Simulation summary

Compound, Space group, Theory, Result
Sr2As, I4/mmm, GGA-PBEsol, cell volume V 378.9 Å³; number of formula units Z 4; volume per atom 31.58 Å³
Ni2Co2Fe3, "Cm, monoclinic", EAM (force field), cell volume V (14 atoms) 159.5 Å³
ordered Cd0.75Zn0.25S, "P-43m, cubic", AM05, cell volume V (8 atoms) 186.3 Å³; volume per atom 23.29 Å³
MnCeBa2O5, "Pnma, orthorhombic", r2SCAN+U, cell volume V 622.1 Å³; number of formula units Z 4; volume per atom 17.28 Å³